Calculated properties

## C11b Al2Fe, partner: MgO(001), face: (0 0 1)
r²SCAN results
r²SCAN work of adhesion Wad with MgO(001): 1.70 J m-2
wetting ratio on MgO(001) (r2SCAN): 0.53
MgO(001) interface energy σ_int from r2SCAN DFT: 0.99 J m-2

## orthorhombic Cr2B
r²SCAN results
r²SCAN work of adhesion Wad with MgO(001): 1.42 J m-2
MgO(001) interface energy σ_int from r2SCAN DFT: 2.76 J m-2
wetting ratio on MgO(001) (r2SCAN): 0.23